Calculated properties

At the HSE06+SOC level, holes in Zn2SnF6 (space group P-31m) shows a thermopower at 900 K for a doping level of 1e+18 cm⁻³ of 723 uV/K, a thermopower at 900 K for a doping level of 1e+19 cm⁻³ of 525 uV/K, a thermopower at 900 K for a doping level of 1e+20 cm⁻³ of 330 uV/K and a thermopower at 900 K for a doping level of 1e+21 cm⁻³ of 154 uV/K.
According to r2SCAN+rVV10 with HSE06 band edges, the 2D heterostructure WSeS/PtSTe (remark: this method failed a lab check: barrier for holes) has a valence band lineup (PtSTe measured from WSeS) of 0.847 eV.
According to r2SCAN+rVV10, MnIn2Se2S2 (space group R3m) has an incompressibility of 52 GPa.
At the HSE06 level, LaAgSeSO8 (space group P3m1) shows a V/N of 16.0 Å^3/atom.